monoclinic WSb2O6 [P21] (600 K) was studied in r2SCAN meta-GGA, where its intragranular κ_lat along the a axis (grain size 100 nm) equals 1.6 W/mK, its lattice thermal conductivity κ_L of an individual 100 nm crystallite along the b axis equals 1.2 W/mK and its lattice thermal conductivity along the c axis within a single 100 nm grain equals 1.4 W/mK.